Computed values

We ran AM05 on alpha-tin (Fd-3m) and found that its D(E) averaged from about 0.2 eV below to about 0.2 eV above EF is 0.065 states/eV per atom. We ran LDA (VWN) on a sheet of ZrTiBr2 and found that its D(E) averaged from about 0.2 eV below to about 0.2 eV above EF is 0.604 states/eV per atom. We ran DFT (r2SCAN) on BeS2Sn (P-4m2) and found that its D(E) averaged from about 0.2 eV below to about 0.2 eV above EF is 0.157 states/eV per atom and its Fermi velocity averaged over the Fermi surface is 3.274 10⁵ m/s. When Al2Lu (Fd-3m) (cell parameters taken from YAl2) is calculated with DFT (r2SCAN), the D(E) averaged from about 0.2 eV below to about 0.2 eV above EF is 0.539 states/eV per atom, the direction-averaged Drude plasma frequency is 4.389 eV and the bulk resistivity × MFP, directional mean is 14.18 10⁻¹⁶ Ω m². When SrCd2Sb2 (P-3m1) is calculated with AM05 (remark: doubtful), the D(E) averaged from about 0.2 eV below to about 0.2 eV above EF is 0.022 states/eV per atom. We ran r2SCAN+SOC on C2TaV (P-6m2) and found that its D(E) averaged from about 0.2 eV below to about 0.2 eV above EF is 0.538 states/eV per atom and its Fermi velocity averaged over the Fermi surface is 4.622 10⁵ m/s. We ran DFT (LDA) on AgAl (P-3m1) and found that its D(E) averaged from about 0.2 eV below to about 0.2 eV above EF is 0.307 states/eV per atom. We ran DFT-PBE on MoN2W (P-6m2) and found that its D(E) averaged from about 0.2 eV below to about 0.2 eV above EF is 0.547 states/eV per atom and its Fermi velocity averaged over the Fermi surface is 6.051 10⁵ m/s.